DFT results

At the r2SCAN level, PdAuAg2Sn6 in #3 (-1.6% uniaxial strain parallel to [100]) shows a longest Sn–X distance (X = first-shell neighbor) of 3.462 Å and a mean transverse normal strain of 0.676 %.